Computed values

* La₂Ti₄O₁₁ in P6₃: G0W0 with the Bethe-Salpeter equation (from r2SCAN) energy of the lowest-lying direct excitonic state at the G₀W₀+BSE level 3.41 eV, calculated binding energy of the exciton associated with the optical gap 0.60 eV